DFT results

* MgMn$_2$Sb$_2$ [P$\bar{3}$m1]: hybrid DFT (HSE06) calculated band gap 0.96 eV
* RbYCl$_4$ [P$\bar{1}$]: r2SCAN0 calculated band gap 7.43 eV
* NaNiF$_3$ [Cmcm]: DFT (r2SCAN) calculated band gap 3.31 eV
* LiEr$_2$Pd$_6$ [Fm$\bar{3}$m]: DFT (r2SCAN) (remark: 4f levels left out) calculated band gap 0.00 eV
* delafossite CuInO$_2$ [R$\bar{3}$m]: DFT (r2SCAN) calculated band gap 0.72 eV
* In$_3$GaSe$_4$, two-dimensional crystal: HSE06@PBE calculated band gap 2.10 eV
* WMoTe$_4$ [Cm], two-dimensional crystal, 1 layer: HSE06@PBE calculated band gap 1.55 eV
* Pt$_3$As$_2$P$_4$ [Pbca]: hybrid DFT (HSE06) calculated band gap 1.22 eV
* Ni$_6$Ge$_2$P [P$\bar{6}$2m]: WC calculated band gap 0.00 eV
* Nb$_2$W$_2$S$_5$Se$_3$ [P3m1]: rSCAN calculated band gap 0.00 eV
* ZnO [F$\bar{4}$3m], at 5 GPa: GW (G0W0@PBEsol) calculated band gap 1.92 eV [lab value: ZnO (zinc blende, F-43m) at ambient pressure: band gap = 3.27 eV]
* CsYO$_2$ [P6$_3$/mmc]: r2SCAN+rVV10 calculated band gap 3.32 eV